When NbZn2Ag in P4/mmm is calculated with r²SCAN, the cell volume V (4 atoms) is 62.77 Å³.
When ordered Zr0.75Ti0.25Se2 in P-43m is calculated with LAK, the conventional cell volume (12 atoms) is 293.5 Å³.
We ran r²SCAN+rVV10 on LiInSn2Cl6 in R3 and found that its volume of the unit cell (hexagonal axes, 30 atoms) is 849.9 Å³.
We ran AM05 on Mg3La2O6 in R3m and found that its unit cell volume (hexagonal axes) is 500.2 Å³, its number of formula units Z is 3 and its volume per atom is 15.16 Å³.
When Ba4SbTe2I in I4/mmm is calculated with DFT-LDA, the volume of the conventional unit cell (16 atoms) is 657.2 Å³.
When ZrCu4Al8 in I4/mmm is calculated with GGA-PBE, the unit cell volume is 386.4 Å³ and the number of formula units Z is 2.
When ZrTe2 in Fd-3m is calculated with r²SCAN+D4, the volume of the conventional unit cell (48 atoms) is 1533 Å³.
When NbRu8 in I4/mmm is calculated with GGA-PBEsol, the volume of the conventional unit cell is 249.0 Å³, the number of formula units Z is 2 and the volume per atom is 13.83 Å³.